Within r2SCAN, LaNiCuGa5 (Imm2) is found to have a bulk modulus B of 94 GPa.